r2SCAN+rVV10 run on NH4La(C2O4)(SO4)·H2O (P21/c) finished: electron effective mass = 5.60 electron masses
PBEsol+DMFT run on L12 TiPd3 (Pm-3m), +1.2% biaxial strain in the (111) plane finished: theoretical band gap = 0.00 eV
DFT-r2SCAN run on Zr2NiPt9 (P4/mmm) finished: nearest neighbours (Ni–Pt) = 2.76 Å, nearest neighbours (Pt–Pt) = 2.76 Å, nearest neighbours (Zr–Pt) = 2.79 Å
r2SCAN+U+rVV10 run on Br2 Cl4 Tl2 V1 (Immm) finished: electron mass (along b) = 1.8 m_e, electron mass (along a) = 2.8 m_e, electron mass (along c) = 45 m_e
DFT (LDA) run on I2 Pb1, 2D form, isotropic in-plane strain of -1% finished: ionization energy = 6.31 eV
DFT-r2SCAN run on Hf1 Mg1 Sc2 (R-3m) finished: mean Bader basin volume (Sc) = 17.5 Å³, mean Bader basin volume (Mg) = 28.0 Å³, mean Bader basin volume (Hf) = 31.8 Å³
DFT-r2SCAN run on Na2TiF6 (P321), (11-20) surface, ending in 2 Na over 2 F, from the bulk band edges finished: surface electron affinity = 3.35 eV
r2SCAN+rVV10 shifted to the HSE06 gap run on C5H5NOS (Pna21) finished: refractive index at 589 nm (along a) = 2.01, refractive index at 589 nm (along b) = 1.65, refractive index at 589 nm (along c) = 2.02
DFT-r2SCAN run on Y2Si3O3N4 (P21), (201) surface finished: surface ionization energy = 5.65 eV
DFT-r2SCAN run on Cu1 Gd1 Pb1 (P63/mmc) finished: bulk modulus = 73 GPa
DFT-HSE06 run on Ba3Lu4O9 (R3), Zr on Lu's site, site 3a at 0 0 0.3 (remark: further charges may be stable) finished: transition level above valence band (+1/0) = 4.52 eV, transition level below conduction band (+1/0) = 0.57 eV
r2SCAN+rVV10 run on La3 Sb2 Sc1 (Immm) finished: states at Fermi level with spin-orbit coupling = 0.86 per eV per atom
HSE06 with spin–orbit coupling run on Al3 Cs2 F12 Na1 (R-3m), conduction-band electrons finished: highest power factor over relaxation time (300 K) = 2.9 ×10¹⁰ W/(m K² s), highest power factor over relaxation time (600 K) = 8.2 ×10¹⁰ W/(m K² s), highest power factor over relaxation time (900 K) = 15 ×10¹⁰ W/(m K² s)
r2SCAN+rVV10 run on scheelite-type CaZnF4 finished: magnetic moment = 0.00 μB per atom
DFT-r2SCAN run on Al2 Ba1 Ge1 O6 (C2/c) finished: mean Bader charge (Ba) = 1.64 e, mean Bader charge (Al) = 2.57 e, mean Bader charge (Ge) = 2.47 e, mean Bader charge (O) = -1.54 e
DFT-r2SCAN run on MgY4Zn2Al (R-3m) finished: volume = 24.1 Å³ per atom
r2SCAN+D3(BJ)-ATM run on vacancy-ordered double perovskite Cs2TeI6 finished: theoretical smallest direct gap = 1.845 eV
r2SCAN+U run on NiPdAu2O4 (C2/m) finished: elastic constant (C11) = 414 GPa, elastic constant (C12) = 137 GPa, elastic constant (C13) = 141 GPa, elastic constant (C22) = 217 GPa, elastic constant (C23) = 100 GPa, elastic constant (C33) = 201 GPa
DFT-r2SCAN run on Ba2 Nb1 O6 Rh1 (P63/mmc), absolute temperature 300 K finished: cubic forces at classical thermal displacements percent of harmonic = 14, four phonon percent of heat carrying phonons scattering = 6, tunnelling percent of conductivity = 11
DFT-r2SCAN run on Ag1 Li1 O2 (C2/c) finished: lowest optical phonon at the zone centre (negative if imaginary) = 102.4 cm⁻¹
r2SCAN+rVV10 shifted to the HSE06 gap run on CaGa6Se10 (C2) finished: refractive index at 589 nm (at 36° from a) = 2.66, refractive index at 589 nm (along b) = 2.67, refractive index at 589 nm (at 36° from c) = 2.69
DFT-r2SCAN run on Al4 Ni1 (P3121) finished: volume = 15.6 Å³ per atom
DFT (LDA) run on Sc3Zn4Si2 (P-62m) finished: density of states within about 0.4 eV of the Fermi level = 0.370 states/eV per atom
r2SCAN+rVV10 run on CsTb5S8 (C2/m) finished: nearest neighbours (Tb–S) = 2.66 Å, nearest neighbours (Cs–S) = 3.64 Å